First-principles data

Na2CaHfH8 (space group #82) was studied in DFT (r2SCAN), where its effective hole mass parallel to the ab plane equals 2.9 m_0 and its hole effective mass along c equals 6.3 m_0.

Within DFT (r2SCAN), Sr2CeNpN4 (space group P2/m) is found to have a hole eff. mass (b direction) of 0.66 m_0, an effective hole mass along a direction tilted 9° from the normal to the a–b plane of 2.0 m_0 and a mh* (9° from a) of 4.9 m_0.

Within r²SCAN+rVV10, K2TlNpS4 (space group #10) is found to have a hole eff. mass (2° from c) of 0.62 m_0, a hole eff. mass (b direction) of 2.2 m_0 and a hole mass 2° off the bc-plane normal of 23 m_0.

Ba3MgUS6 (space group #167) was studied in r²SCAN+rVV10, where its effective hole mass parallel to the ab plane equals 7.2 m_0 and its hole effective mass along c equals 0.58 m_0.

C15H16N2O5 (space group #4) was studied in r²SCAN+rVV10, where its hole eff. mass (b direction) equals 2.3 m_0 and its effective hole mass parallel to a equals 4.7 m_0.

C11H17NO6 (space group #4) was studied in r²SCAN+rVV10, where its hole eff. mass (2° from c) equals 23 m_0 and its hole mass 2° off the bc-plane normal equals 40 m_0.

Within DFT (r2SCAN), RbEuW2O8 (space group C2/c) is found to have a hole mass 9° off the bc-plane normal of 4.3 m_0, a hole eff. mass (b direction) of 7.8 m_0 and a hole eff. mass (9° from c) of 12 m_0.

Within r²SCAN+rVV10, SrAgBiS3 (space group #11) is found to have a hole eff. mass (b direction) of 0.50 m_0 and a mh* (2° from a) of 8.1 m_0.

BaP (space group #61) was studied in r²SCAN+rVV10, where its hole eff. mass (b direction) equals 0.55 m_0, its effective hole mass parallel to a equals 1.6 m_0 and its hole effective mass along c equals 2.7 m_0.

Within r²SCAN+rVV10, C4H5N (space group #62) is found to have a hole effective mass along c of 2.3 m_0, an effective hole mass parallel to a of 3.0 m_0 and a hole eff. mass (b direction) of 38 m_0.

Within DFT (r2SCAN), Ba3Er2Cu2PtO10 (space group #12) is found to have a mh* (14° from a) of 5.0 m_0, a hole eff. mass (b direction) of 5.0 m_0 and an effective hole mass along a direction tilted 14° from the normal to the a–b plane of 24 m_0.

TlCuScBr6 (space group #5) was studied in r²SCAN+rVV10, where its effective mass of holes in a direction inclined at 6° to [10−1] equals 0.96 m_0, its effective mass of holes in a direction inclined at 8° to [101] equals 3.5 m_0 and its hole eff. mass (b direction) equals 4.1 m_0.

Within r²SCAN+rVV10, C14H14IN3 (space group P-1) is found to have an effective hole mass parallel to a of 4.4 m_0 and an effective hole mass along a direction tilted 17° from the normal to the a–b plane of 26 m_0.

Within r²SCAN+rVV10, LiAgNpBr6 (space group P-31c) is found to have an effective hole mass parallel to the ab plane of 7.0 m_0 and a hole effective mass along c of 4.8 m_0.

Within r²SCAN+U, MgTaV2O6 (space group P1) is found to have a hole eff. mass (3° from c) of 4.3 m_0 and a hole mass 7° off the bc-plane normal of 26 m_0.

Within DFT (r2SCAN), Sr4Nb2O9 (space group #71) is found to have an effective hole mass parallel to a of 1.1 m_0.